{"formula": "BiCa2SbO6", "sg": "P2_1/c", "xc": "r2SCAN meta-GGA", "volume of the conventional unit cell [Å³]": 273.0, "number of formula units Z": 2}
{"formula": "Sr2SbCl", "sg": "P3m1", "xc": "PET-OMat-S (machine-learned potential)", "volume of the conventional unit cell (Z = 1) [Å³]": 162.5, "volume per atom [Å³]": 40.62}
{"formula": "AlRhIrMg", "sg": "F-43m", "xc": "PET-OMat-S (machine-learned potential)", "volume of the conventional unit cell (Z = 4) [Å³]": 227.3}
{"formula": "Ag2Ti", "sg": "P6/mmm", "xc": "EAM (force field)", "volume of the conventional unit cell [Å³]": 53.31, "number of atoms in the cell": 3, "volume per atom [Å³]": 17.77}
{"formula": "ordered Si0.5Ge0.5O2", "sg": "I-4", "xc": "PBEsol+D3(BJ)", "volume of the conventional unit cell [Å³]": 177.1, "number of atoms in the cell": 12}
{"formula": "InIrPt2", "sg": "P4/mmm", "xc": "DFT (PBEsol)", "volume of the conventional unit cell [Å³]": 62.68, "number of formula units Z": 1, "volume per atom [Å³]": 15.67}
{"formula": "In3AsS3", "sg": "Cm", "xc": "r2SCAN+rVV10", "volume of the conventional unit cell (Z = 2) [Å³]": 382.8}
{"formula": "Al2B2N3Sb", "sg": "Amm2", "xc": "MACE-MPA-0 (machine-learned potential)", "remark": "doubtful: it relaxed to a cell whose proportions differ from the given one's by over 8%", "volume of the conventional unit cell [Å³]": 239.5, "number of formula units Z": 2}
{"formula": "Os2SrO6", "sg": "P-31m", "xc": "HSE06 hybrid DFT", "volume of the conventional unit cell (9 atoms) [Å³]": 126.1}
{"formula": "K2GeTe4", "sg": "P2_1/c", "xc": "r2SCAN meta-GGA", "volume of the conventional unit cell [Å³]": 1077, "number of formula units Z": 4}
{"formula": "Sr3Mg2Sb4", "sg": "C2/m", "xc": "DFT (PBEsol)", "volume of the conventional unit cell [Å³]": 558.1, "number of atoms in the cell": 18}
{"formula": "bismuth oxyselenide", "sg": "I4/mmm", "xc": "DFT (PBEsol)", "volume of the conventional unit cell (Z = 2) [Å³]": 182.3}
{"formula": "tetragonal sodium tantalum oxide", "sg": "P4/mbm", "xc": "DFT (PBEsol)", "volume of the conventional unit cell [Å³]": 119.4, "number of atoms in the cell": 10}
{"formula": "CuAg2AsS4", "sg": "C2", "xc": "MACE-MPA-0 (machine-learned potential)", "volume of the conventional unit cell (Z = 2) [Å³]": 345.0}
{"formula": "orthorhombic SrSnO3", "sg": "Pnma", "xc": "r2SCAN meta-GGA", "volume of the conventional unit cell [Å³]": 265.0, "number of atoms in the cell": 20}
{"formula": "Cr2MnTe4", "sg": "P-1", "xc": "HSE06 hybrid DFT", "volume of the conventional unit cell [Å³]": 181.1, "number of atoms in the cell": 7}
{"formula": "TlPd2Pt", "sg": "P4/mmm", "xc": "optB88-vdW", "volume of the conventional unit cell (4 atoms) [Å³]": 69.34}
{"formula": "W2HfTa", "sg": "Fm-3m", "xc": "PET-MAD-S 1.6 (machine-learned potential)", "volume of the conventional unit cell (16 atoms) [Å³]": 280.4}
{"formula": "ordered GaSe0.5S0.5", "sg": "P3m1", "xc": "rev-vdW-DF2", "volume of the conventional unit cell [Å³]": 109.5, "number of atoms in the cell": 4}
{"formula": "ordered ScAs0.5Sb0.5", "sg": "P6_3/mmc", "xc": "r2SCAN meta-GGA", "volume of the conventional unit cell [Å³]": 184.9, "number of atoms in the cell": 8}
{"formula": "Ag4PtSr", "sg": "P-6m2", "xc": "DFT (PBEsol)", "volume of the conventional unit cell (Z = 1) [Å³]": 120.6}
{"formula": "Bi4RhNi2", "sg": "C2/m", "xc": "r2SCAN meta-GGA", "volume of the conventional unit cell [Å³]": 310.7, "number of formula units Z": 2}
{"formula": "MnIr3", "sg": "Pm-3m", "xc": "r2SCAN meta-GGA", "volume of the conventional unit cell (4 atoms) [Å³]": 55.72, "volume per atom [Å³]": 13.93}
{"formula": "Co4Fe13Ti3", "sg": "I4/mcm", "xc": "r2SCAN meta-GGA", "volume of the conventional unit cell [Å³]": 1026, "number of formula units Z": 4}
{"formula": "BiLa3O3", "sg": "C2/m", "xc": "HSE06 hybrid DFT", "volume of the conventional unit cell (Z = 4) [Å³]": 626.7, "volume per atom [Å³]": 22.38}
{"formula": "ordered Hf0.5Zr0.5Se2", "sg": "I-4m2", "xc": "PET-OMat-S (machine-learned potential)", "volume of the conventional unit cell (12 atoms) [Å³]": 325.6}
{"formula": "rhombohedral nickel subsulphide", "xc": "DFT (PBE)", "volume of the conventional unit cell (hexagonal axes) [Å³]": 202.5, "number of atoms in the cell": 15, "volume per atom [Å³]": 13.50}
{"formula": "Al4GeO8", "sg": "C2/m", "xc": "DFT (PBEsol)", "volume of the conventional unit cell [Å³]": 259.2, "number of formula units Z": 2, "volume per atom [Å³]": 9.970}
{"formula": "B2 ScZn", "sg": "Pm-3m", "xc": "HSE06 hybrid DFT", "volume of the conventional unit cell [Å³]": 37.75, "number of formula units Z": 1}
{"formula": "triclinic CaGe2O5", "xc": "r2SCAN meta-GGA", "volume of the conventional unit cell (16 atoms) [Å³]": 182.7}
{"formula": "VAuBaTe3", "sg": "P2_1/m", "xc": "r2SCAN+rVV10", "volume of the conventional unit cell (Z = 2) [Å³]": 354.4, "volume per atom [Å³]": 29.53}
{"formula": "WMo5Pt2", "sg": "P-4m2", "xc": "PET-OMat-S (machine-learned potential)", "volume of the conventional unit cell (8 atoms) [Å³]": 125.7, "volume per atom [Å³]": 15.72}